Simulation summary

1. BeZnSi2As4 (Pc), (010) surface, slab: large: the study of adsorption in HSE06 (starting from r2SCAN's structures) adsorption energy of H by HSE06 -0.41 eV